Computed values

1. HfWNi₆ [P6₃/mmc, hexagonal]: DFT-r2SCAN total magnetic moment per formula unit 0.00 μB